{"formula": "Cs5TlF6", "sg": "C2/m", "xc": "r2SCAN", "calculated least direct gap [eV]": 5.44, "calculated band gap with spin-orbit coupling [eV]": 4.90}
{"formula": "monoclinic Pu₂CuBa₃O₉", "sg": "C2/m", "xc": "HSE06", "calculated least direct gap [eV]": 2.70}
{"formula": "Cu2O(SeO4)", "sg": "C2/m", "xc": "r2SCAN+U", "calculated least direct gap [eV]": 1.92}
{"formula": "trigonal Cd₂MgP₂", "sg": "P-3m1", "xc": "r2SCAN+rVV10", "calculated least direct gap [eV]": 1.04}
{"formula": "rhombohedral GeBi₂Po₄", "sg": "R-3m", "xc": "r2SCAN+rVV10", "calculated least direct gap [eV]": 0.19, "calculated band gap with spin-orbit coupling [eV]": 0.00}
{"formula": "tetragonal LaCuOS (lanthanum copper oxysulfide)", "sg": "P4/nmm", "experiment": "band gap 3.1 eV (ZrCuSiAs type)", "xc": "r2SCANh", "calculated least direct gap [eV]": 2.73}
{"formula": "Ac2AlVO6", "sg": "C2/m", "xc": "HSE06", "calculated least direct gap [eV]": 2.69, "calculated band gap with spin-orbit coupling [eV]": 2.69}
{"formula": "rhombohedral TeSe₂", "sg": "R-3m", "xc": "GW (G0W0 from HSE06)", "calculated least direct gap [eV]": 0.98, "quasiparticle weight at valence top": 0.75, "quasiparticle weight at conduction bottom": 0.78, "calculated band gap with spin-orbit coupling [eV]": 0.42, "calculated least direct gap with spin-orbit coupling [eV]": 0.86}
{"formula": "tetragonal In₂AgAsTe₂", "sg": "I-4m2", "xc": "r2SCAN+rVV10", "calculated least direct gap [eV]": 0.12}
{"formula": "monoclinic AlBiO₃", "sg": "P2₁/c", "xc": "HSE06", "calculated least direct gap [eV]": 4.43, "calculated band gap with spin-orbit coupling [eV]": 3.90, "calculated least direct gap with spin-orbit coupling [eV]": 4.18}
{"formula": "tetragonal potassium borohydride", "xc": "optB86b-vdW", "calculated least direct gap [eV]": 6.03}
{"formula": "monoclinic ScCuAs₂O₇", "sg": "C2", "xc": "HSE06", "calculated least direct gap [eV]": 2.36, "calculated band gap with spin-orbit coupling [eV]": 2.12}
{"formula": "La3NdHf4O14", "sg": "R-3m", "xc": "HSE06", "remark": "4f levels left out", "calculated least direct gap [eV]": 5.85}
{"formula": "cubic distrontium silicide", "sg": "Fm-3m", "xc": "r2SCAN", "calculated least direct gap [eV]": 0.54}
{"formula": "Na4VO4(OH)", "sg": "Pnma", "xc": "HSE06", "calculated least direct gap [eV]": 5.71, "calculated band gap with spin-orbit coupling [eV]": 5.69}
{"formula": "orthorhombic Ba(ClO₄)₂ (barium perchlorate)", "sg": "Fddd", "xc": "HSE06", "calculated least direct gap [eV]": 8.01, "calculated band gap with spin-orbit coupling [eV]": 8.02}